{"formula": "zinc-blende BAs", "case": "interstitial W (Wᵢ) diffusion, charge state 0", "xc": "HSE06", "remark": "In r2SCAN the search met a form with two or more host atoms on other elements' sites, 2.8 eV under the path's top; r2SCAN's value in the smaller cell, where this and the later corrections are taken, differs from the larger cell's by 0.29 eV; this method missed its lab check", "migration energy Em for 3D transport [eV]": 3.49}
{"formula": "Sm2Cr2C3", "sg": "C2/m", "xc": "r²SCAN", "remark": "With all its spins parallel, the crystal lies 12 meV per spin above this order in r2SCAN, which is far more than in the model. So its spins don't follow the model, and none of these values can be relied on", "average spin moment ms per Cr site including the moments it induces [Bohr magnetons]": 0.83}
{"formula": "Cu₄Mo₅O₁₇", "sg": "P-1", "xc": "r²SCAN+U+rVV10", "bulk modulus K [GPa]": 85}
{"formula": "Ti4PN3", "sg": "P63/mmc", "xc": "r²SCAN", "reflectance at 450 nm [%]": 51, "reflectance at 550 nm [%]": 64, "reflectance at 633 nm [%]": 73, "reflectance at 650 nm [%]": 74}
{"formula": "KLi8CuCo5Si5O20", "sg": "Pc", "xc": "r²SCAN+U", "ΔHf [eV atom⁻¹]": -2.33}
{"formula": "CaLaNi₆Pd₂B₂", "sg": "P6/mmm", "xc": "r²SCAN", "g(EF) [per eV per atom]": 0.34}
{"formula": "SrMn6O11", "sg": "Cmc21", "xc": "r²SCAN+U", "convex hull distance ΔE_hull [meV per atom]": 21, "volumetric mass density [g/cc]": 5.16}
{"formula": "ordered In₀.₅Ga₀.₅MoO₄", "sg": "P-3m1", "xc": "r²SCAN+U shifted to the HSE06 gap", "n∞": 2.02, "optical dielectric constant": 4.06, "n at 589 nm": 2.08, "Δn (long-wavelength limit)": 0.013, "589 nm birefringence": 0.004, "Abbe's number": 20}
{"formula": "2H-WSe₂", "sg": "P6₃/mmc", "case": "Ta substitutional on W complexed with a vacancy on the W sublattice", "xc": "r²SCAN", "complex binding energy (positive if bound) for (Ta_W-V_W)′ formed from Ta_W′ + V_W× [eV]": 0.27, "complex binding energy (positive if bound) for (Ta_W-V_W)′′ formed from Ta_W′ + V_W′ [eV]": -0.09}
{"formula": "film of Ni₂In₃(0001) [P-3m1] on AlNbO₄(20-1) [C2/m]", "xc": "r²SCAN+rVV10", "shortest distance across the interface [Å]": 2.17, "interfacial dipole energy [eV]": 0.462}
{"formula": "C₂₂H₁₅NOS", "sg": "P-1", "xc": "r²SCAN + spin-orbit coupling", "valence-band spin splitting [meV]": 0.00, "spin-splitting parameter α of the valence band [eV Å]": 0.00, "SOC-induced conduction-band spin splitting [meV]": 0.00, "spin-splitting coefficient αCB [eV Å]": 0.00}
{"formula": "amorphous Ti54Sr22Zr15Hf9 oxide", "xc": "r²SCAN+rVV10", "remark": "a learned potential made the glass", "gravimetric density [g/cc]": 4.808, "Young's modulus (Y) [GPa]": 102.904, "mean cationic coordination number ⟨CN⟩": 6.167, "average bond length [Å]": 2.156, "formation energy E_f [eV atom⁻¹]": -3.459}
{"formula": "LaInOSe₂", "sg": "P4/nmm", "xc": "HSE06", "calculated minimum direct band gap [eV]": 1.75, "bandgap calculated with spin–orbit coupling (SOC) [eV]": 1.58, "calculated spin-orbit-corrected direct band-gap energy [eV]": 1.60}
{"formula": "HfMoMn", "sg": "Imma", "xc": "r²SCAN", "average spin moment ms per Mn site including the moments it induces [Bohr magnetons]": 1.56}
{"formula": "C₈H₂₀AuF₆N₄P", "sg": "C2/m", "xc": "HSE06", "calculated energy gap [eV]": 4.66}
{"formula": "Sc4Ir2In5", "sg": "P2/m", "case": "193Ir Mössbauer spectrum", "xc": "r²SCAN", "chemical isomer shift of Ir relative to iridium metal [mm/s]": 1.29}
{"formula": "film of BaF₂(110) [Fm-3m] on KN₃(001) [I4/mcm]", "xc": "r²SCAN+rVV10", "work of separation W_sep [J/m²]": 0.235, "shortest distance across the interface [Å]": 2.74, "interfacial dipole energy [eV]": 0.0245}
{"formula": "SrCu₉Al₄", "sg": "I4/mcm", "xc": "r²SCAN", "color coordinate L*": 82, "a* (CIELAB colour)": 4, "CIELAB yellow-blue coordinate b*": 6, "CIELAB chroma": 7}
{"formula": "ScTiZr₆", "sg": "P-6m2", "xc": "BEEF-vdW", "calculated energy gap [eV]": 0.00}
{"formula": "Nb₉O₂₁(PO₄)", "sg": "I-4", "case": "O self-interstitial", "xc": "r²SCAN with HSE06 band edges", "remark": "By its imaginary polar vibration the perfect crystal would distort at 0 K, and these numbers are for the undistorted form", "E(2+/+) - E_VBM [eV]": 0.40, "E_CBM - E(2+/+) [eV]": 3.29, "E(+/0) - E_VBM [eV]": 1.53, "E_CBM - E(+/0) [eV]": 2.15, "E(0/2−) - E_VBM [eV]": 2.36, "E_CBM - E(0/2−) [eV]": 1.32}
{"formula": "largely disordered Ba₃Pt/amorphous ZrO₂", "xc": "r²SCAN with HSE06 band edges", "remark": "a learned potential made the glass; doubtful", "p-type Schottky barrier [eV]": 4.395}
{"formula": "CaHfSi₂O₇", "sg": "C2", "xc": "r²SCAN", "ΔHf [eV atom⁻¹]": -3.37}
{"formula": "YMgIr", "sg": "P-62m", "xc": "r²SCAN", "Y 4d partial density of states at the Fermi level per eV per Y atom": 0.52, "Ir 5d partial density of states at the Fermi level per eV per Ir atom": 0.27}
{"formula": "Sr₁₁Re₄O₂₄", "sg": "I4₁/a", "xc": "r²SCAN", "calculated energy gap [eV]": 0.06}